Simulation summary

| crystal | functional | remark | Allen-Feldman thermal conductivity at 300 K [W/(m K)] | thermal diffusivity at 300 K [mm²/s] |
|---|---|---|---|---|
| amorphous HfO₂-ZrO₂-SiO₂ (29 mol% ZrO₂ and 16 mol% SiO₂, balance HfO₂) | r²SCAN+rVV10 | a learned potential made the glass; this method failed its lab check; its conductivities tend to be low | 0.829 | 0.340 |
| amorphous Al₂O₃-SiO₂-TiO₂ (36 mol% SiO₂ and 20.1 mol% TiO₂, balance Al₂O₃) | r²SCAN+rVV10 | a learned potential made the glass; this method failed its lab check; its conductivities tend to be low | 1.19 | 0.521 |
| amorphous C75B20Si5 at 2.945 g/cm³ | r²SCAN+rVV10 | a learned potential made the glass; this method failed its lab check; its conductivities tend to be low | 1.82 | 0.811 |
| amorphous Sb₀.₆Te₀.₁Se₀.₃ | r²SCAN+rVV10 | a learned potential made the glass; this method failed its lab check; its conductivities tend to be low | 0.180 | 0.140 |
| amorphous Al₂O₃-ZrO₂ (42.9 mol% Al₂O₃, balance ZrO₂) | r²SCAN+rVV10 | a learned potential made the glass; this method failed its lab check; its conductivities tend to be low | 1.15 | 0.461 |
| amorphous ZnO-GeO₂-Ga₂O₃ (33.7 mol% GeO₂ and 12.4 mol% Ga₂O₃, balance ZnO) | r²SCAN+rVV10 | a learned potential made the glass; this method failed its lab check; its conductivities tend to be low | 0.720 | 0.289 |
| amorphous ZrO₂-BaO-TiO₂ (28 mol% BaO and 21 mol% TiO₂, balance ZrO₂) | r²SCAN+rVV10 | a learned potential made the glass; this method failed its lab check; its conductivities tend to be low | 0.734 | 0.336 |
| amorphous SiO₂-ZnO-Y₂O₃-Na₂O (25.3 mol% ZnO, 6 mol% Y₂O₃ and 3.8 mol% Na₂O, balance SiO₂) | r²SCAN+rVV10 | a learned potential made the glass; this method failed its lab check; its conductivities tend to be low | 0.673 | 0.338 |
| amorphous TiO₂-SiO₂-Nb₂O₅ (38.8 mol% SiO₂ and 17.6 mol% Nb₂O₅, balance TiO₂) | r²SCAN+rVV10 | a learned potential made the glass; this method failed its lab check; its conductivities tend to be low | 0.848 | 0.405 |
| amorphous SiO₂-CaO-Y₂O₃ (34 mol% CaO and 6.4 mol% Y₂O₃, balance SiO₂) | r²SCAN+rVV10 | a learned potential made the glass; this method failed its lab check; its conductivities tend to be low | 0.787 | 0.385 |
| amorphous Sb₅₃Te₂₂S₁₈Se₇ | r²SCAN+rVV10 | a learned potential made the glass; this method failed its lab check; its conductivities tend to be low | 0.164 | 0.129 |
| amorphous Nb₂O₅/SiO₂-doped TiO₂ (14.3 mol% Nb₂O₅ and 9.1 mol% SiO₂) | r²SCAN+rVV10 | a learned potential made the glass; this method failed its lab check; its conductivities tend to be low | 1.02 | 0.419 |
| amorphous Nb₂O₅-PbO-TeO₂ (18.4 mol% PbO and 14.9 mol% Nb₂O₅, balance TeO₂) | r²SCAN+rVV10 | a learned potential made the glass; this method failed its lab check; its conductivities tend to be low | 0.522 | 0.256 |